Calculations on KTeO₃ (space group Fm-3m, no. 225) with DFT (r2SCAN) yield a crystal density of 5.26 g/cm3, a formation energy with respect to competing phases of 92 meV/atom and a cohesive energy per atom of 3.67 eV atom⁻¹. With DFT (r2SCAN), we obtain for CuScGe (space group P-62m, no. 189) a crystal density of 6.23 g/cm3, a formation energy with respect to competing phases of -62 meV/atom, a cohesive energy per atom of 4.64 eV atom⁻¹ and a N(EF) of 0.15 per eV per atom. Calculations on Th₃Si₄ (space group Immm, no. 71) with DFT (r2SCAN) yield a crystal density of 8.47 g/cm3, a cohesive energy per atom of 5.90 eV atom⁻¹ and a N(EF) of 0.59 per eV per atom. With r2SCAN+rVV10, we obtain for WCrBr₆ (space group P-31m, no. 162) a crystal density of 5.28 g/cm3 and a cohesive energy per atom of 3.37 eV atom⁻¹. With DFT (r2SCAN), we obtain for LBO (LiB₃O₅) a crystal density of 2.48 g/cm3, a formation energy with respect to competing phases of -2 meV/atom and a cohesive energy per atom of 6.40 eV atom⁻¹. When LiB3O5 (Pna21) is measured, the density is 2.474 g/cm³ (single crystal). With DFT (r2SCAN), we obtain for CdCs₂F₄ (space group I4/mmm, no. 139) a crystal density of 5.10 g/cm3, a formation energy with respect to competing phases of -8 meV/atom and a cohesive energy per atom of 3.63 eV atom⁻¹. Calculations on SnF3 (space group Fm-3m) with DFT (r2SCAN) yield a crystal density of 3.54 g/cm3, a formation energy with respect to competing phases of 36 meV/atom and a cohesive energy per atom of 4.04 eV atom⁻¹. With DFT (r2SCAN), we obtain for WMnP (space group Pnma) a crystal density of 11.87 g/cm3, a formation energy with respect to competing phases of 107 meV/atom, a cohesive energy per atom of 5.17 eV atom⁻¹ and a N(EF) of 0.42 per eV per atom. With DFT (r2SCAN), we obtain for K3CdAsTe (space group Pmc21) a crystal density of 3.48 g/cm3, a formation energy with respect to competing phases of 101 meV/atom and a cohesive energy per atom of 2.25 eV atom⁻¹. Calculations on Cu₄KRbSi₂ (space group R-3m, no. 166) with DFT (r2SCAN) yield a crystal density of 4.06 g/cm3, a formation energy with respect to competing phases of 14 meV/atom, a cohesive energy per atom of 3.39 eV atom⁻¹ and a N(EF) of 0.42 per eV per atom. With r2SCAN+U, we obtain for CrAl₂NiO₆ (space group P1, no. 1) a crystal density of 4.79 g/cm3 and a formation energy with respect to competing phases of 59 meV/atom. Calculations on AlBeAu (space group F-43m, no. 216) with DFT (r2SCAN) yield a crystal density of 8.02 g/cm3, a formation energy with respect to competing phases of 139 meV/atom, a cohesive energy per atom of 3.77 eV atom⁻¹ and a N(EF) of 0.34 per eV per atom. Calculations on β-HfNBr (space group R-3m, no. 166) with r2SCAN+rVV10 yield a crystal density of 8.23 g/cm3 and a cohesive energy per atom of 6.27 eV atom⁻¹. With DFT (PBE), we obtain for AuKTe (space group P6₃/mmc, no. 194) a crystal density of 6.13 g/cm3, a formation energy with respect to competing phases of -59 meV/atom, a cohesive energy per atom of 2.79 eV atom⁻¹ and a N(EF) of 0.034 per eV per atom. With DFT (r2SCAN), we obtain for LiZn2 (space group P6/mmm) a crystal density of 5.21 g/cm3, a cohesive energy per atom of 1.67 eV atom⁻¹ and a N(EF) of 0.253 per eV per atom. With DFT (r2SCAN), we obtain for NiSr₈N (space group P-3m1, no. 164) a crystal density of 3.07 g/cm3, a formation energy with respect to competing phases of 33 meV/atom, a cohesive energy per atom of 2.56 eV atom⁻¹ and a N(EF) of 0.53 per eV per atom. Calculations on Cr₈Tl₄O₂₅ (space group P1, no. 1) with r2SCAN+U yield a crystal density of 4.58 g/cm3 and a formation energy with respect to competing phases of 35 meV/atom. Calculations on Al₅OsRe₃W (space group P4mm, no. 99) with DFT (r2SCAN) yield a crystal density of 12.47 g/cm3, a formation energy with respect to competing phases of 36 meV/atom, a cohesive energy per atom of 6.04 eV atom⁻¹ and a N(EF) of 0.28 per eV per atom. With r2SCAN+rVV10, we obtain for Ba₄Se₂H₂F₈ (space group I4/mmm, no. 139) a crystal density of 4.53 g/cm3 and a cohesive energy per atom of 4.74 eV atom⁻¹. Calculations on CoWO4·H2O (space group C2/c) with r2SCAN+U yield a crystal density of 4.98 g/cm3 and a formation energy with respect to competing phases of 45 meV/atom. With DFT (r2SCAN), we obtain for Cr₃AlS₆ (space group Imm2, no. 44) a crystal density of 3.37 g/cm3, a formation energy with respect to competing phases of -1 meV/atom and a cohesive energy per atom of 4.28 eV atom⁻¹. With DFT (r2SCAN), we obtain for TlZnF3 (space group Pm-3m) a crystal density of 7.75 g/cm3, a formation energy with respect to competing phases of -8 meV/atom and a cohesive energy per atom of 3.59 eV atom⁻¹. Calculations on SrSiF₆ (space group R-3m, no. 166) with DFT (r2SCAN) yield a crystal density of 4.10 g/cm3, a formation energy with respect to competing phases of -106 meV/atom and a cohesive energy per atom of 5.28 eV atom⁻¹. Calculations on BPO₄ (space group P2/c, no. 13) with DFT (r2SCAN) yield a crystal density of 3.00 g/cm3, a formation energy with respect to competing phases of 28 meV/atom and a cohesive energy per atom of 5.94 eV atom⁻¹. In the lab, BPO4 (tetragonal, I-4) shows a density of 2.807 g/cm³ (X-ray density, hydrothermally grown).